Calculated properties

Na3Y3NpTe8 [R-3m] | r2SCAN+rVV10 shifted to the HSE06 gap | index of refraction at 589 nm for light polarized perpendicular to the c-axis: 3.05 | refractive index n<sub>c</sub> at 589 nm: 2.75
YCrS<sub>3</sub> [Pnma, no. 62] | r2SCAN shifted to the HSE06 gap | refractive index along the a axis at 589 nm: 3.12 | RI at 589 nm (along b): 3.13 | refractive index n<sub>c</sub> at 589 nm: 3.23
K<sub>2</sub>(AsF<sub>6</sub>)F<sub>2</sub> [C2/m, no. 12] | r2SCAN shifted to the HSE06 gap | RI at 589 nm (along b): 1.34 | refractive index at 589 nm in a direction 22° from the a axis: 1.35 | refractive index n for 589 nm light polarised at 46° to the c axis: 1.49
SrSn<sub>4</sub>Se<sub>6</sub> [P1, no. 1] | r2SCAN+rVV10 shifted to the HSE06 gap | 589 nm refractive index along an indicatrix axis inclined at 19° to b: 3.58 | refractive index at 589 nm in a direction 7° from the a axis: 3.82 | refractive index at 589 nm approximately along c*: 4.58
C<sub>19</sub>H<sub>16</sub>F<sub>4</sub>O [P-1, no. 2] | r2SCAN+rVV10 shifted to the HSE06 gap | refractive index at 589 nm in a direction 38° from the a axis: 1.51 | refractive index n for 589 nm light polarised at 35° to the c axis: 1.78 | 589 nm refractive index along an indicatrix axis inclined at 42° to b: 2.33
C<sub>26</sub>H<sub>30</sub>Cu<sub>2</sub>N<sub>4</sub>O<sub>10</sub> [P-1, no. 2] | r2SCAN+rVV10 shifted to the HSE06 gap | 589 nm refractive index along an indicatrix axis inclined at 26° to b: 1.54 | refractive index at 589 nm in a direction 27° from the a axis: 1.71 | refractive index n for 589 nm light polarised at 40° to the c axis: 1.72
AgCuSe [Cm, no. 8] | r2SCAN+rVV10 shifted to the HSE06 gap | RI at 589 nm (along b): 3.49 | n (λ = 589 nm, E nearly ⊥ bc): 3.82 | refractive index n for 589 nm light polarised at 4° to the c axis: 4.32
Y<sub>2</sub>MnO<sub>2</sub>Se<sub>2</sub> [Cmc2<sub>1</sub>, no. 36] | r2SCAN shifted to the HSE06 gap | refractive index along the a axis at 589 nm: 2.61 | RI at 589 nm (along b): 2.68 | refractive index n<sub>c</sub> at 589 nm: 2.48
Cs<sub>2</sub>ThU<sub>3</sub>O<sub>12</sub> [R-3m, no. 166] | r2SCAN shifted to the HSE06 gap with spin–orbit coupling | index of refraction at 589 nm for light polarized perpendicular to the c-axis: 1.99 | refractive index n<sub>c</sub> at 589 nm: 1.98
Pb<sub>2</sub>HfS<sub>4</sub> [Pbam, no. 55] | r2SCAN shifted to the HSE06 gap with spin–orbit coupling | refractive index along the a axis at 589 nm: 4.06 | RI at 589 nm (along b): 3.49 | refractive index n<sub>c</sub> at 589 nm: 3.80
CsYZnSe<sub>3</sub> [Cmcm, no. 63] | r2SCAN+rVV10 shifted to the HSE06 gap | refractive index along the a axis at 589 nm: 2.45 | RI at 589 nm (along b): 2.32 | refractive index n<sub>c</sub> at 589 nm: 2.46
Ba2ZrS4 [I4/mmm] | r2SCAN+rVV10 shifted to the HSE06 gap | index of refraction at 589 nm for light polarized perpendicular to the c-axis: 2.80 | refractive index n<sub>c</sub> at 589 nm: 2.77